Simulation summary

With r²SCAN with spin–orbit coupling, we obtain for hole carriers in monoclinic lanthanum beryllate (C2/c) a Seebeck coefficient at 900 K (doping 1e+18 per cm³) of 772 μV/K, a Seebeck coefficient at 900 K (doping 1e+19 per cm³) of 574 μV/K, a Seebeck coefficient at 900 K (doping 1e+20 per cm³) of 377 μV/K and a Seebeck coefficient at 900 K (doping 1e+21 per cm³) of 188 μV/K. Calculations on Sr2NiPd3Ga4 (P-4m2) with DFT-r2SCAN yield a reflectance (450 nm) of 61 %, a reflectance (550 nm) of 65 %, a reflectance (633 nm) of 69 % and a reflectance (650 nm) of 69 %. Calculations on rhombohedral MgZr(SO4)3 (R3c) with DFT-r2SCAN yield an energy above hull of 0.0 meV/atom, a cohesive energy of 5.06 eV/atom and a density of 2.70 g/cm³. With r²SCAN with spin–orbit coupling, we obtain for monoclinic silver pyrosulfate (C2/m) a valence spin splitting of 0.00 meV, a valence spin splitting coefficient α of 0.00 eV Å, a conduction spin splitting of 0.00 meV and a conduction spin splitting coefficient α of 0.00 eV Å. Calculations on the molybdenum-silicon pair (Mo_In–Si_In) in bixbyite indium(III) oxide (Ia-3) with DFT-r2SCAN yield a transition level above valence band (+4/+3) of 0.81 eV and a transition level above valence band (+3/+2) of 1.66 eV. Calculations on YAgAs2 (P4/nmm) with DFT-r2SCAN yield a mean Bader basin volume (Y) of 15.2 Å³, a mean Bader basin volume (Ag) of 17.8 Å³ and a mean Bader basin volume (As) of 24.5 Å³. With DFT-r2SCAN, we obtain for cubic CsMgAsO4·6H2O (F-43m) an energy above hull of 0.0 meV/atom, a cohesive energy of 3.84 eV/atom and a density of 2.55 g/cm³. In experiments on CsMgAsO4·6H2O (F-43m), the density is 2.54 g/cm³ (291.35 K). Calculations on rhombohedral AuAg2Sn2Sb (R-3m) with PET-OMAD-S (machine-learned potential) yield a lowest optical phonon at the zone centre (negative if imaginary) of 17.47 cm⁻¹. With r²SCAN+rVV10, we obtain for Sr4BiSbO (I4mm) an electrons per atom (filled shells, Sb 5p) of 5.0, a band centre from the valence band top (filled shells, Sb 5p) of -1.20 eV, an electrons per atom (filled shells, O 2p) of 5.4 and a band centre from the valence band top (filled shells, O 2p) of -3.16 eV. With optB86b-vdW, we obtain for rhombohedral AsSe2 (R-3m) a volume of 23 Å³/atom. Calculations on TaFe4 (I4/m) with DFT-r2SCAN yield a formation energy of 0.0 eV/atom. Calculations on trigonal manganese antimonate (P321) with r²SCAN+U shifted to the HSE06 gap yield a theoretical onset above band gap of 1.05 eV, an onset of direct absorption at 10 per μm of 4.14 eV, a direct absorption at 589 nm of 0.022 per μm and an efficiency of an ideal solar cell 0.5 μm thick by direct absorption of 6.0 %. With PBE0, we obtain for an aluminum atom occupying a lanthanum lattice site (Al_La) in A-lanthana a transition level above valence band (+1/0) of 1.10 eV and a transition level above valence band (0/-1) of 5.23 eV. With r²SCAN+rVV10, we obtain for orthorhombic Ba4PCl5 (Immm) a volume of 35 Å³/atom. With DFT-r2SCAN, we obtain for orthorhombic EuMgH4 (Cmc2_1) a bulk modulus of 43 GPa. Calculations on PbMgO3 (R3c) with DFT-r2SCAN yield an electrons per atom (filled shells, Pb 6s) of 1.0, a band centre from the valence band top (filled shells, Pb 6s) of -6.52 eV, an electrons per atom (filled shells, Pb 6p) of 0.9, a band centre from the valence band top (filled shells, Pb 6p) of -2.93 eV, an electrons per atom (filled shells, O 2p) of 5.1 and a band centre from the valence band top (filled shells, O 2p) of -1.61 eV. Calculations on hexagonal Hf4Fe7Co (P-62m) with DFT-r2SCAN yield a bulk modulus of 152 GPa. Calculations on hexagonal TaRu2 (P6_422) with rVV10 (remark: doubtful: it includes the strain energy of another functional's geometry) yield a formation energy of 0.0 eV/atom. Calculations on conduction electrons in hexagonal Ca5P3F (P6_3/mcm) with r²SCAN with spin–orbit coupling (remark: The undoped crystal's own electrons and holes change the coefficient by 10 μV/K or more up to 10¹⁸ per cm³ at 900 K, and the second set's often at heavier doping and lower temperature too. Those values hang on the gap, and on giving electrons and holes the same relaxation time. r2SCAN usually makes a gap too narrow. HSE06 gives these bands a gap of 1.33 eV) yield a Seebeck coefficient at 300 K (doping 1e+18 per cm³) of -638 μV/K, a Seebeck coefficient at 300 K (doping 1e+19 per cm³) of -440 μV/K, a Seebeck coefficient at 300 K (doping 1e+20 per cm³) of -246 μV/K and a Seebeck coefficient at 300 K (doping 1e+21 per cm³) of -73 μV/K. With PET-OMAD-S (machine-learned potential), we obtain for trigonal SnGe4Pb (P3m1) a lowest optical phonon at the zone centre (negative if imaginary) of 27.19 cm⁻¹. With DFT-r2SCAN, we obtain for tetragonal La2Ag3ZnAl4 (P-4m2) an electrons per atom (filled shells, Zn 3d) of 9.9, a band centre from the Fermi level (filled shells, Zn 3d) of -7.35 eV, an electrons per atom (filled shells, Al 3p) of 2.5 and a band centre from the Fermi level (filled shells, Al 3p) of -2.36 eV. With DFT-HSE06, we obtain for the (11-20) surface of Hf2CN4 (P-3m1) (8.8 Å film) a surface ionization energy of 5.6 eV. Calculations on holes in InOF (Fddd) with HSE06 with spin–orbit coupling yield a highest power factor over relaxation time (300 K) of 21 ×10¹⁰ W/(m K² s), a highest power factor over relaxation time (600 K) of 44 ×10¹⁰ W/(m K² s) and a highest power factor over relaxation time (900 K) of 61 ×10¹⁰ W/(m K² s). Calculations on InxGa1−xSb (x = 0.875)/InAs1−xSbx (x = 0.4375) on a (001) In0.5Al0.5Sb substrate with HSE06 with spin–orbit coupling (remark: a layer has next to no gap) yield an electron barrier from the first layer into the second of -0.445 eV, a hole barrier from the first layer into the second of 0.307 eV, a theoretical first layer's gap of 0.082 eV and a theoretical second layer's gap of -0.056 eV.